DFT results

SnAuLa [P6$_{3}$mc, no. 186]
functional: r²SCAN
absorption of a small sphere in water (400 to 700 nm): 16 μm²/μm³
absorption of a small sphere in water (700 to 1350 nm): 2.1 μm²/μm³

ZnAg$_{3}$Mg$_{2}$ [Cmmm, no. 65]
functional: r²SCAN
absorption of a small sphere in water (400 to 700 nm): 15 μm²/μm³
absorption of a small sphere in water (700 to 1350 nm): 2.0 μm²/μm³

PdBa [Cmcm, no. 63]
functional: r²SCAN
absorption of a small sphere in water (400 to 700 nm): 18 μm²/μm³
absorption of a small sphere in water (700 to 1350 nm): 7.2 μm²/μm³

GaIn$_{3}$Sr$_{2}$ [Cm, no. 8]
functional: r²SCAN
absorption of a small sphere in water (400 to 700 nm): 11 μm²/μm³
absorption of a small sphere in water (700 to 1350 nm): 3.9 μm²/μm³

GaPtMg$_{2}$Ba [I4mm, no. 107]
functional: r²SCAN
absorption of a small sphere in water (400 to 700 nm): 25 μm²/μm³
absorption of a small sphere in water (700 to 1350 nm): 5.4 μm²/μm³

SnIn$_{3}$Cu [C2/m, no. 12]
functional: r²SCAN
absorption of a small sphere in water (400 to 700 nm): 6.8 μm²/μm³
absorption of a small sphere in water (700 to 1350 nm): 1.6 μm²/μm³

Pt$_{3}$Pd$_{2}$Nb [P2$_{1}$/m, no. 11]
functional: r²SCAN
absorption of a small sphere in water (400 to 700 nm): 8.4 μm²/μm³
absorption of a small sphere in water (700 to 1350 nm): 3.1 μm²/μm³

InPd$_{5}$LaP$_{2}$ [P4/mmm, no. 123]
functional: r²SCAN
absorption of a small sphere in water (400 to 700 nm): 21 μm²/μm³
absorption of a small sphere in water (700 to 1350 nm): 5.7 μm²/μm³

YIr6Ge4 [P-6m2]
functional: r²SCAN
absorption of a small sphere in water (400 to 700 nm): 11 μm²/μm³
absorption of a small sphere in water (700 to 1350 nm): 4.6 μm²/μm³

Mo$_{2}$WSc [Imm2, no. 44]
functional: r²SCAN
absorption of a small sphere in water (400 to 700 nm): 11 μm²/μm³
absorption of a small sphere in water (700 to 1350 nm): 3.6 μm²/μm³

TiNiRuRh [Pmmm]
functional: r²SCAN
absorption of a small sphere in water (400 to 700 nm): 7.4 μm²/μm³
absorption of a small sphere in water (700 to 1350 nm): 3.2 μm²/μm³

VHfCAs [P6$_{3}$mc, no. 186]
functional: r²SCAN
absorption of a small sphere in water (400 to 700 nm): 14 μm²/μm³
absorption of a small sphere in water (700 to 1350 nm): 4.8 μm²/μm³